We ran r²SCAN+rVV10 on Pb3InS3Br (space group P3m1) and found that its mass density is 6.68 g/cc, its decomposition energy ΔEd (compound minus competing phases) is 50 meV per atom and its cohesion energy is 3.49 eV/atom. When elpasolite Rb2NaYF6 (space group Fm-3m) is calculated with DFT (r2SCAN), the mass density is 3.83 g/cc and the cohesion energy is 4.78 eV/atom. Experimentally, Ba2S3 (I41md) has a density of 4.13 g/cm³ (single crystal, X-ray density, X-ray diffraction). We ran r²SCAN+rVV10 on Ba2S3 (space group I41md) and found that its mass density is 4.33 g/cc, its decomposition energy ΔEd (compound minus competing phases) is 40 meV per atom and its cohesion energy is 4.69 eV/atom. In the lab, Rb2O (Fm-3m) shows a density of 4 g/cm³ (cubic, 298 K) and a cohesive energy of 2.57 eV per atom. We ran r²SCAN+rVV10 on antifluorite Rb2O and found that its mass density is 4.14 g/cc, its decomposition energy ΔEd (compound minus competing phases) is -153 meV per atom and its cohesion energy is 2.63 eV/atom. We ran DFT (r2SCAN) on Ba3CuAg (space group P-6m2) and found that its mass density is 4.31 g/cc, its cohesion energy is 2.67 eV/atom and its electronic density of states at the Fermi level N(EF) is 0.77 per eV per atom. We ran r²SCAN+rVV10 on MnOF (space group Cmmm) and found that its mass density is 4.56 g/cc, its decomposition energy ΔEd (compound minus competing phases) is 9 meV per atom and its cohesion energy is 4.88 eV/atom. When NaNi2ScO6 (space group P21/m) is calculated with DFT (PBE), the mass density is 4.94 g/cc, the decomposition energy ΔEd (compound minus competing phases) is 143 meV per atom and the cohesion energy is 4.81 eV/atom. When K6O(CO3)2 (space group R-3) is calculated with DFT (r2SCAN), the mass density is 2.37 g/cc, the decomposition energy ΔEd (compound minus competing phases) is 44 meV per atom and the cohesion energy is 4.40 eV/atom. When K2InBrCl2 (space group Immm) is calculated with optB86b-vdW, the mass density is 2.92 g/cc and the decomposition energy ΔEd (compound minus competing phases) is 32 meV per atom. When Rb3HgF5 (space group C2/c) is calculated with r²SCAN+rVV10, the mass density is 5.34 g/cc and the cohesion energy is 3.34 eV/atom. We ran DFT (r2SCAN) on Th3IrGa5 (space group P-62m) and found that its mass density is 10.60 g/cc, its cohesion energy is 5.06 eV/atom and its electronic density of states at the Fermi level N(EF) is 0.34 per eV per atom. When BaThN2 (space group P63/mmc) is calculated with DFT (r2SCAN), the mass density is 8.40 g/cc, the decomposition energy ΔEd (compound minus competing phases) is -100 meV per atom and the cohesion energy is 5.81 eV/atom. We ran DFT (r2SCAN) on LiZrTiAs (space group P4/nmm) and found that its mass density is 5.27 g/cc and its cohesion energy is 4.43 eV/atom. When CsNbCl3 (space group P63/mmc) is calculated with DFT (PBE), the mass density is 3.75 g/cc, the decomposition energy ΔEd (compound minus competing phases) is 170 meV per atom and the cohesion energy is 3.83 eV/atom. We ran DFT (PBEsol) on Ra2RhH4 (space group I4/mmm) and found that its mass density is 7.13 g/cc and its electronic density of states at the Fermi level N(EF) is 0.31 per eV per atom. When BaSm2O4 (space group Cmcm) is calculated with DFT (r2SCAN), the mass density is 7.04 g/cc and the decomposition energy ΔEd (compound minus competing phases) is 43 meV per atom. We ran DFT (PBE) on Li5CuN2 (space group P6/mmm) and found that its mass density is 2.38 g/cc, its decomposition energy ΔEd (compound minus competing phases) is -10 meV per atom and its cohesion energy is 3.12 eV/atom. When LiNi2O4 (space group P2/m) is calculated with DFT (r2SCAN), the mass density is 4.74 g/cc, the decomposition energy ΔEd (compound minus competing phases) is 45 meV per atom and the cohesion energy is 4.48 eV/atom. When KLi2NbO4 (space group Ama2) is calculated with DFT (r2SCAN), the mass density is 3.08 g/cc and the cohesion energy is 5.21 eV/atom. We ran DFT (r2SCAN) on LiScSi (space group P-62m) and found that its mass density is 2.59 g/cc, its cohesion energy is 4.03 eV/atom and its electronic density of states at the Fermi level N(EF) is 0.098 per eV per atom. We ran DFT (PBE) on PuScNi3Ga (space group P-3m1) and found that its mass density is 9.72 g/cc, its decomposition energy ΔEd (compound minus competing phases) is -4 meV per atom, its cohesion energy is 4.54 eV/atom and its electronic density of states at the Fermi level N(EF) is 1.39 per eV per atom. We ran r²SCAN+U+rVV10 on MnNbF6 (space group Fm-3m) and found that its mass density is 3.20 g/cc and its decomposition energy ΔEd (compound minus competing phases) is 25 meV per atom. When Bi2SnSe4 (space group R-3m) is calculated with r²SCAN+rVV10, the mass density is 7.11 g/cc, the decomposition energy ΔEd (compound minus competing phases) is 10 meV per atom and the cohesion energy is 3.21 eV/atom. When BaAgP (space group P63/mmc) is calculated with DFT (r2SCAN), the mass density is 5.84 g/cc, the decomposition energy ΔEd (compound minus competing phases) is -64 meV per atom and the cohesion energy is 3.65 eV/atom.